Computed values

compound  symmetry  functional  result
intermetallic TaCo₃  R3̄m  r²SCAN  cell volume (hexagonal axes) 426.2 Å³; number of formula units Z 9
Sc₅AsBi₄  Immm  PET-OMat-S (machine-learned potential)  unit cell volume (Z = 2) 521.8 Å³
cubic perovskite CsYbF₃  Pm3̄m  r²SCAN+rVV10  cell volume (5 atoms) 94.90 Å³
RuCl₂F₂  Pbam  r²SCAN+rVV10  cell volume V 174.0 Å³; number of formula units Z 2
ordered BaZnSe₀.₅S₁.₅  Pm  GGA-PBEsol  volume of the unit cell (8 atoms) 250.2 Å³
cubic Li₂S  -  PET-OMat-S+D3(BJ) (machine-learned potential)  cell volume (12 atoms) 171.9 Å³
Sc4C3  I-43d  r²SCAN  unit cell volume (28 atoms) 373.5 Å³
SrZnPdGe2  I-4m2  WC  cell volume V 195.9 Å³; number of formula units Z 2; volume per atom 19.59 Å³
FeGe2  I4/mcm  r²SCAN  unit-cell volume 171.8 Å³; number of atoms in the cell 12
ordered Ta₀.₅Nb₀.₅N  P6̄  GGA-PBEsol  volume of the conventional unit cell (12 atoms) 134.6 Å³
potassium sodium antimonide (K₂NaSb)  P6₃mc  r²SCAN  cell volume V 311.4 Å³; number of formula units Z 2
Li₂ZnGeF₆  R3  r²SCAN  unit cell volume (hexagonal axes) 331.8 Å³; number of formula units Z 3; volume per atom 11.06 Å³
ordered In₀.₄Ga₀.₂Al₀.₄P  Cm  PET-OMAD-S (machine-learned potential)  unit cell volume 444.4 Å³; number of atoms in the cell 20
ordered Zn₀.₅Cd₀.₅Se₀.₂₅S₀.₇₅  P1  r²SCAN  cell volume V (8 atoms) 178.8 Å³
α-LiGaO₂  -  SevenNet-0 (machine-learned potential)  cell volume V (hexagonal axes, 12 atoms) 110.3 Å³
intermetallic CaAg₂Au₈  C2/m  r²SCAN  cell volume 400.0 Å³; number of atoms in the cell 22